Cs2SiCl5Br (space group #107); PET-OMat-S+D3(BJ) (machine-learned potential); unit cell volume (18 atoms) 547.3 Å³
iridium (space group #166); r²SCAN; volume of the conventional unit cell (hexagonal axes, 9 atoms) 128.2 Å³; volume per atom 14.25 Å³
CdSiMoO6 (space group #149); LAK; unit cell volume (9 atoms) 103.6 Å³
C21H14F2OS (space group P21); r²SCAN+rVV10; cell volume 770.6 Å³; number of atoms in the cell 78
AlB5N3P3 (space group #38); rVV10; cell volume V 368.7 Å³; number of formula units Z 2
TaNbP2 (space group P3m1); PET-MAD-S 1.6 (machine-learned potential); unit-cell volume (4 atoms) 77.54 Å³
CrRu2 (space group C2/m); r²SCAN; volume of the conventional unit cell (12 atoms) 154.7 Å³
TaVPd2 intermetallic (space group #99); GGA-PBEsol; volume of the conventional unit cell 59.96 Å³; number of formula units Z 1
ordered In0.75Al0.25Sb (space group #160); GGA-PBEsol; volume of the conventional unit cell (hexagonal axes) 796.7 Å³; number of atoms in the cell 24
LiMg2Ga intermetallic (space group #225); r²SCAN; unit cell volume 289.6 Å³; number of formula units Z 4
NiAuPd3In intermetallic (space group #187); r²SCAN; unit cell volume (Z = 1) 94.07 Å³
Sn4CdSTe4 (space group #160); PET-OMat-S (machine-learned potential); unit cell volume (hexagonal axes, 30 atoms) 908.1 Å³; volume per atom 30.27 Å³
ZrSnGe2O8 (space group #2); GGA-PBEsol; unit cell volume (12 atoms) 120.4 Å³
NbWMoNi intermetallic (space group #216); MACE-MPA-0 (machine-learned potential); cell volume 243.1 Å³; number of formula units Z 4
MgCd3Ta2Pd18 intermetallic (space group #107); r²SCAN; conventional cell volume (48 atoms) 747.5 Å³
platinum iron silicide Pt2Fe3Si2 (space group #12); SevenNet-0 (machine-learned potential); unit cell volume (Z = 2) 180.3 Å³; volume per atom 12.88 Å³